Calculated properties

Calculations on C<sub>22</sub>H<sub>24</sub>O<sub>4</sub>S<sub>2</sub> (#2) with r²SCAN+rVV10 yield a mean Bader basin volume (C) of 9.7 Å³, a mean Bader basin volume (H) of 6.4 Å³, a mean Bader basin volume (O) of 16.9 Å³ and a mean Bader basin volume (S) of 25.0 Å³. With r²SCAN, we obtain for Mg<sub>14</sub>ZrBi (#38) a mean Bader basin volume (Mg) of 18.3 Å³, a mean Bader basin volume (Zr) of 60.7 Å³ and a mean Bader basin volume (Bi) of 47.1 Å³. Calculations on CdNp2F11 (Ibam) with r²SCAN+U yield a mean Bader basin volume (Cd) of 13.7 Å³, a mean Bader basin volume (Np) of 15.4 Å³ and a mean Bader basin volume (F) of 15.2 Å³. Calculations on HfPdAuIn (#216) with r²SCAN yield a mean Bader basin volume (Hf) of 13.7 Å³, a mean Bader basin volume (Pd) of 19.9 Å³, a mean Bader basin volume (Au) of 22.5 Å³ and a mean Bader basin volume (In) of 17.0 Å³.